Calculated properties

compound, symmetry, case, theory, remark, result
Li3BO3, P21/c, at 300 K, DFT-r2SCAN, -, lattice thermal conductivity within one 100 nm grain (a) 6.1 W/(m K); lattice thermal conductivity within one 100 nm grain (b) 4.3 W/(m K); lattice thermal conductivity within one 100 nm grain (c) 5.6 W/(m K)
InYBa2O5, "Cmc21, No. 36", at 300 K, DFT-r2SCAN, -, lattice thermal conductivity within one 100 nm grain (a) 3.2 W/(m K); lattice thermal conductivity within one 100 nm grain (b) 1.4 W/(m K); lattice thermal conductivity within one 100 nm grain (c) 1.2 W/(m K)
TiAl4O8, "C2/m, No. 12", at 600 K, DFT-r2SCAN, -, lattice thermal conductivity within one 100 nm grain (a) 4.3 W/(m K); lattice thermal conductivity within one 100 nm grain (b) 12 W/(m K); lattice thermal conductivity within one 100 nm grain (c) 5.1 W/(m K)
KPaAs2, R-3m, at 300 K, r2SCAN+rVV10, -, lattice thermal conductivity within one 100 nm grain (a) 5.8 W/(m K); lattice thermal conductivity within one 100 nm grain (b) 5.8 W/(m K); lattice thermal conductivity within one 100 nm grain (c) 1.1 W/(m K)
Sc4SeS5, "C2/m, No. 12", at 600 K, DFT-r2SCAN, -, lattice thermal conductivity within one 100 nm grain (a) 1.8 W/(m K); lattice thermal conductivity within one 100 nm grain (b) 3.4 W/(m K); lattice thermal conductivity within one 100 nm grain (c) 1.2 W/(m K)
Sr6YCrB6O18, "R-3, No. 148", at 600 K, r2SCAN+U, -, lattice thermal conductivity within one 100 nm grain (a) 1.2 W/(m K); lattice thermal conductivity within one 100 nm grain (b) 1.2 W/(m K); lattice thermal conductivity within one 100 nm grain (c) 1.4 W/(m K)
AuKSe2, "P4/mbm, No. 127", at 600 K, r2SCAN+rVV10, -, lattice thermal conductivity within one 100 nm grain (a) 0.37 W/(m K); lattice thermal conductivity within one 100 nm grain (b) 0.37 W/(m K); lattice thermal conductivity within one 100 nm grain (c) 3.0 W/(m K)
Ag6GeO8S, "I41/amd, No. 141", at 300 K, DFT-r2SCAN, -, lattice thermal conductivity within one 100 nm grain (a) 0.92 W/(m K); lattice thermal conductivity within one 100 nm grain (b) 0.92 W/(m K); lattice thermal conductivity within one 100 nm grain (c) 1.0 W/(m K)
PtBiSbO6, "P-31c, No. 163", at 300 K, DFT-r2SCAN, -, lattice thermal conductivity within one 100 nm grain (a) 5.9 W/(m K); lattice thermal conductivity within one 100 nm grain (b) 5.9 W/(m K); lattice thermal conductivity within one 100 nm grain (c) 4.3 W/(m K)
PdBiSbO6, "P-31c, No. 163", at 300 K, DFT-r2SCAN, -, lattice thermal conductivity within one 100 nm grain (a) 5.6 W/(m K); lattice thermal conductivity within one 100 nm grain (b) 5.6 W/(m K); lattice thermal conductivity within one 100 nm grain (c) 4.0 W/(m K)
BaBe2N2, I4/mcm, at 600 K, DFT-r2SCAN, -, lattice thermal conductivity within one 100 nm grain (a) 8.2 W/(m K); lattice thermal conductivity within one 100 nm grain (b) 8.2 W/(m K); lattice thermal conductivity within one 100 nm grain (c) 2.1 W/(m K)
ZrHfCa2N4, "P2/m, No. 10", at 300 K, DFT-r2SCAN, -, lattice thermal conductivity within one 100 nm grain (a) 7.0 W/(m K); lattice thermal conductivity within one 100 nm grain (b) 8.7 W/(m K); lattice thermal conductivity within one 100 nm grain (c) 4.0 W/(m K)
Ca3NbN3, Cmcm, at 300 K, DFT-r2SCAN, -, lattice thermal conductivity within one 100 nm grain (a) 3.8 W/(m K); lattice thermal conductivity within one 100 nm grain (b) 4.1 W/(m K); lattice thermal conductivity within one 100 nm grain (c) 4.8 W/(m K)
MgZrB2O6, "R-3, No. 148", at 300 K, DFT-r2SCAN, -, lattice thermal conductivity within one 100 nm grain (a) 7.0 W/(m K); lattice thermal conductivity within one 100 nm grain (b) 7.0 W/(m K); lattice thermal conductivity within one 100 nm grain (c) 4.7 W/(m K)
MnTiB2O6, "R-3, No. 148", at 300 K, r2SCAN+U, -, lattice thermal conductivity within one 100 nm grain (a) 7.6 W/(m K); lattice thermal conductivity within one 100 nm grain (b) 7.6 W/(m K); lattice thermal conductivity within one 100 nm grain (c) 4.5 W/(m K)
AgCO3, "C2/c, No. 15", at 300 K, DFT-r2SCAN, -, lattice thermal conductivity within one 100 nm grain (a) 2.4 W/(m K)
Sc2Ba2O5, "Pbam, No. 55", at 600 K, DFT-r2SCAN, -, lattice thermal conductivity within one 100 nm grain (a) 2.3 W/(m K); lattice thermal conductivity within one 100 nm grain (b) 1.9 W/(m K); lattice thermal conductivity within one 100 nm grain (c) 1.9 W/(m K)
SiTe, "Cmc21, No. 36", at 600 K, r2SCAN+rVV10, -, lattice thermal conductivity within one 100 nm grain (a) 4.3 W/(m K); lattice thermal conductivity within one 100 nm grain (b) 0.44 W/(m K); lattice thermal conductivity within one 100 nm grain (c) 5.4 W/(m K)
Li6TeO6, R-3, at 300 K, DFT-r2SCAN, -, lattice thermal conductivity within one 100 nm grain (a) 3.4 W/(m K); lattice thermal conductivity within one 100 nm grain (b) 3.4 W/(m K); lattice thermal conductivity within one 100 nm grain (c) 3.0 W/(m K)
PdFeOTe, "P4/nmm, No. 129", at 300 K, DFT-r2SCAN, "metallic, and in good metals electrons carry most of the heat; the lattice part leaves out scattering by electrons, so may be too high", lattice thermal conductivity within one 100 nm grain (a) 4.0 W/(m K); lattice thermal conductivity within one 100 nm grain (b) 4.0 W/(m K); lattice thermal conductivity within one 100 nm grain (c) 1.0 W/(m K)